First-principles data

Mg2HgSe2Te (space group Cm, no. 8) | PBEsol | lattice constant a: 14.43 Å | lattice constant b: 4.376 Å | lattice constant c: 6.118 Å | density: 5.077 g/cm³ | mean distance to the nearest neighbour: 2.618 Å | β of the conventional cell: 115.1 °
calcium ferrite-type CaAl2O4 (space group Pnma), (110) surface | r2SCAN+rVV10 | surface energy: 1.96 J/m²
Ba9In4N (space group I4/m, no. 87) | r²SCAN | field gradient Vzz (N): 1.69 ×10²¹ V/m² | field gradient's asymmetry (N): 0.00 | quadrupole coupling size (N): 0.834 MHz | highest NQR line (N): 0.625 MHz
Cr2Pd9Sb (space group P4/mmm, no. 123) | r²SCAN | mean Bader basin volume (Cr): 10.9 Å³ | mean Bader basin volume (Pd): 16.1 Å³ | mean Bader basin volume (Sb): 16.6 Å³
LaAu4GaAl8 (space group I4/mmm, no. 139) | r²SCAN | formation energy: -0.59 eV per atom
Sr2EuRuO6 (space group P21/c), at 600 K | r²SCAN | lattice thermal conductivity: 1.7 W/(m K) | isotopically pure lattice thermal conductivity: 1.7 W/(m K) | lattice thermal conductivity in 100 nm grains: 1.5 W/(m K) | lattice thermal diffusivity: 0.62 mm²/s | isochoric heat capacity: 2.81 MJ/(m³ K) | heat capacity weighted anharmonic linewidth percent of frequency: 6.2
melt-quenched amorphous tin silicon aluminum oxide (Si/(Sn+Si+Al) = 0.3, Al/(Sn+Si+Al) = 0.14) | r2SCAN+rVV10 (remark: a learned potential made the glass) | harmonic heat capacity (100 K): 0.178 J/(g K) | harmonic heat capacity (150 K): 0.273 J/(g K) | harmonic heat capacity (200 K): 0.350 J/(g K) | harmonic heat capacity (250 K): 0.412 J/(g K) | harmonic heat capacity (300 K): 0.459 J/(g K) | harmonic heat capacity (400 K): 0.525 J/(g K)
Y6RuI10 (space group P-1, no. 2), (010) slab, outermost layer I, subsurface I and YI, from the bulk band edges | HSE06 | surface electron affinity: 3.58 eV
ZnCN2 (space group I-42d), interstitial Cl | r2SCAN, against HSE06's band edges | defect's donor level, below the conduction-band bottom: 1.67 eV | defect's acceptor level, above the valence-band top: 2.67 eV | defect's deepest level, from the nearer band edge: 1.67 eV
Cd3Zn2Se4Te (space group Cm, no. 8), at 4 GPa | HSE06 | computed band gap: 1.71 eV
HfMn2 (space group P63/mmc), (10-10) surface, 8.4 Å film | r²SCAN (remark: doubtful) | magnetic moment: 1.12 μB per atom
Cr3Ge (space group Fm-3m) | TASK | density of states within about 0.2 eV of the Fermi level: 0.722 states/eV per atom | mean Fermi velocity: 2.964 10⁵ m/s | spin polarisation near the Fermi level: 8.91 % | largest spin moment on one atom: 3.252 μB